Computed values

r2SCAN and r2SCAN+rVV10 predicts that Al1 Sb1 Te1 Zn1 (R3m) has a high-frequency dielectric constant of 9.02, an ionic contribution to the dielectric constant of 2.03, a refractive index n of 3.00, an optical birefringence of 0.033, a below-gap reflectance of 0.250 and an optical polarizability of 19.9 Å³ per formula unit.
DFT (r2SCAN) gives Al1 Ni2 Pd5 (Pbam) a 3d-projected local density of states at the Fermi level per eV per nickel atom of 1.13, a 4d-projected local density of states at the Fermi level per eV per palladium atom of 0.28 and a 3p-projected local density of states at the Fermi level per eV per aluminum atom of 0.21.
DFT (r2SCAN) gives Ba4 Ca1 Mg1(100) surface (P4/mmm) (Ba2Ca-terminated, with Ba2Mg beneath) an E_vac − EF of 2.60 eV.
r2SCAN+U gives K2Co(H2P2O7)2·2H2O (P-1) (at 300 K) a frequency at 50% cumulative lattice thermal conductivity for 100 nm grains of 47 cm^-1 and a frequency at 90% cumulative lattice thermal conductivity for 100 nm grains of 242 cm^-1.
HSE12s gives Al1 In1 La2 O6 (R-3) (on the lattice of La2ScAlO6) a calculated min. direct gap of 6.644 eV and a 50th-percentile optical transition energy of 10.76 eV.
hybrid DFT (HSE06) predicts that Mg3Al14O24 (Cm) has a calculated Eg (direct) of 6.59 eV and a calculated band gap in the presence of spin-orbit coupling of 6.44 eV.
DFT (r2SCAN) predicts that Fe1 Mn4 V5(0001) surface (R-3m) has a γ_surf of 2.58 J/m2.
DFT (r2SCAN) predicts that melt-quenched amorphous SiAlGeOx (Si:Al:Ge = 54:28:18) (remark: a learned potential made the glass) has a zero-frequency dielectric constant of 5.065.
DFT (r2SCAN) predicts that Nb4SiC3 MAX phase has an average Bader charge of Nb of 1.59 e, an average Bader charge of Si of -0.88 e and an average Bader charge of C of -1.83 e.
r2SCAN+rVV10 gives Br6 Rb2 S1 (Fm-3m) a conduction-band effective mass of 0.35 m_0.
PBE0 gives Al1 Ga2 In5 Se6 Te2 (Pm) a calculated Eg of 1.52 eV.
DFT (PBEsol) gives O5 Ru1 W1 (Amm2) an atomic volume of 12.8 Å^3/atom.
DFT (r2SCAN) predicts that BiSc6Se3S2 (C2/m) has a plasma energy of 2.61 eV, an rms band velocity at the Fermi level of 3.48 ×10⁵ m/s, a λ × ρ0 of 28.0 ×10⁻¹⁶ Ω m², a min. plasma freq. of 1.88 eV, a Drude plasma energy (maximum over directions) of 3.60 eV and a product of bulk resistivity and mean free path (ρ0λ) along the optimal axis of 17.0 ×10⁻¹⁶ Ω m².
TASK predicts that HfSnS4 (I-4) has a conduction-band effective mass of 0.64 m_0.
hybrid DFT (HSE06) predicts that F8 Mg1 Sr1 Zn2 (Cmmm) has an atomic volume of 13.2 Å^3/atom.
r2SCAN+rVV10 with HSE06 band edges predicts that O on Se's site in HfSe3 (P21/m) (site 2e at 0.74 0.25 0.45, in the growth that favours it most) has a defect formation energy at the valence band maximum (q = 0) of 1.65 eV, a defect formation energy at the valence band maximum (q = -1) of 2.90 eV and a defect formation energy at the valence band maximum (q = -2) of 4.26 eV.
DFT (r2SCAN) gives La5 Sc4 (I4/mmm) a net magnetization of 0.12 T and a spin polarization P at the Fermi energy of 6 %.
hybrid DFT (HSE06) gives Al1 In1 O3 (R3c) (-2% biaxial strain in the (10-10) plane) a calculated Eg of 4.17 eV.
DFT (r2SCAN) gives Fe1 Ir1 Rh2 (Cm) a product of resistivity and electron mean free path along the least favourable axis of 21.9 ×10⁻¹⁶ Ω m².
DFT (r2SCAN) predicts that As2 Ca1 H4 O8(01-1) surface (P-1) (terminated by H (out of HO), with O (out of HO), O, half a plane of H, As, H (out of HO), O, O (out of HO) and O beneath, from the bulk band edges) has a surface electron affinity (EA) of 2.67 eV.
DFT (r2SCAN) predicts that F6 Ir1 Ru1 (R-3) has a bulk-to-shear modulus ratio of 1.96, a longitudinal speed of sound of 3.82 km/s, a shear wave velocity of 2.11 km/s, a Debye-averaged speed of sound of 2.35 km/s, a Debye temperature TD of 304 K and an amorphous limit of the lattice thermal conductivity of 0.85 W/m-K.
r2SCAN+SOC predicts that rock-salt GaTe (Fm-3m) has a calculated Eg of 0.00 eV. Experiment gives GaTe (layered, C2/m) a band gap of 1.66 eV (300 K).
DFT (r2SCAN) gives ordered CaSe0.5S0.5 (P4/nmm) a Vzz(Se) of 1.23 ×10²¹ V/m², a selenium electric field gradient (EFG) asymmetry parameter of 0.00, a Vzz(S) of -0.65 ×10²¹ V/m², a sulfur electric field gradient (EFG) asymmetry parameter of 0.00, a S quadrupolar coupling constant CQ (absolute value) of 1.10 MHz and a highest zero-field quadrupole resonance frequency of the S nuclei of 0.549 MHz.
diffusion Monte Carlo on cohesion (with LDA's fixed nodes) predicts that wurtzite BeS (P63mc) has an atomisation energy per atom calculated with diffusion QMC of 4.39 eV per atom. As measured, BeS (zincblende, F-43m) has a cohesive energy of 200.8 kcal/mol.